Calculated properties

Sn3S4 [R-3m, no. 166]
functional: HSE06+SOC
σ/τ (undoped, 300 K): 110 ×10¹⁸ per Ω m s
σ/τ (undoped, 600 K): 120 ×10¹⁸ per Ω m s
σ/τ (undoped, 900 K): 120 ×10¹⁸ per Ω m s